Simulation summary

We ran LDA on Ni2GaAl (space group P4/mmm, tetragonal) (remark: doubtful: it includes the strain energy of another functional's geometry) and found that its relative energy vs. the Fm-3m polymorph is 1.30 meV atom⁻¹.